Computed values

- GdIrAl2 in Cmcm: r²SCAN shear modulus 50 GPa, Young's modulus 128 GPa